First-principles data

europium zinc phosphide (Eu2ZnP2) (Cmc2_1, #36) by r²SCAN -> sunlight absorbed by an opaque piece 68 %, daylight through a 10 nm film 53 %, width of hyperbolic range 0.00 eV, mean interband ε2 from 800 to 2500 nm 9.1